DFT results

CuPt-ordered InGaSb₂ (R3m) was studied in r²SCAN+rVV10, where its volume of the unit cell (hexagonal axes) equals 378.6 Å³, its number of formula units Z equals 3 and its volume per atom equals 31.55 Å³.

Within LDA, cesium hydrogen sulfide (P2₁/m) is found to have a cell volume V (6 atoms) of 162.0 Å³ and a volume per atom of 27.00 Å³.

Hf₆Ga₂B (P4/mmm) was studied in MACE-MPA-0 (machine-learned potential), where its volume of the conventional unit cell equals 171.1 Å³ and its number of atoms in the cell equals 9.

Zn₃SO₂ (Pm) was studied in HSE06, where its volume of the conventional unit cell equals 171.3 Å³ and its number of atoms in the cell equals 12.

Within r²SCAN+U, FeVO₄·H₂O (P-1) is found to have a conventional cell volume (Z = 2) of 191.2 Å³.

Within r2SCAN, ZnTa₁₅Si₆N₂₄ (P-62m) is found to have a unit cell volume of 506.0 Å³ and a number of formula units Z of 1.

Within r2SCAN, CaAgO₂ (C2/m) is found to have a unit cell volume (8 atoms) of 109.6 Å³.

Within PBEsol, ThSi2 (P6/mmm) is found to have a volume of the unit cell (3 atoms) of 59.73 Å³ and a volume per atom of 19.91 Å³.

Within PBE, trigonal tellurium (P3₁21) is found to have a unit cell volume of 105.1 Å³ and a number of atoms in the cell of 3.

Hf₃ZrO₈ (Amm2) was studied in PBEsol, where its unit cell volume equals 260.8 Å³ and its number of atoms in the cell equals 24.

Within r2SCAN, Ca₂MgH₆ (P-3m1) is found to have a unit-cell volume (Z = 1) of 93.06 Å³ and a volume per atom of 10.34 Å³.

Ba₃Ca₂Au₃ (Cmcm) was studied in r2SCAN, where its volume of the unit cell (32 atoms) equals 1119 Å³.